formula & space group & case & theory & result \\
\hline
gold titanium silicide Au$_{2}$TiSi & I4/mmm & - & r²SCAN & net magnetization 0.00 Bohr magnetons per atom \\
copper iodate & P2$_{1}$/m & (103) slab, I termination above IO$_{3}$ (out of Cu$_{2}$I$_{2}$O$_{6}$), 2 O, I, O (out of 3 O), Cu$_{2}$IO$_{3}$ (out of Cu$_{2}$I$_{2}$O$_{6}$), 2 O, O and I & r²SCAN+rVV10 & atom-projected moment m of the Cu atoms closest to the surface 0.66 μB \\
C$_{2}$H$_{12}$Cl$_{2}$N$_{8}$O$_{10}$Sr & P$\bar{1}$ & - & HSE & calculated direct gap E$_{g}$^dir 6.43 eV; calculated E$_{g}$ (with SOC) 6.42 eV \\
NbW2B6 & R-3m & - & PBEsol+DMFT & largest long-lived d-shell local moment in the paramagnetic state 0.076 μB; maximum equal-time d-shell moment 1.672 μB; effective mass enhancement 1.021 \\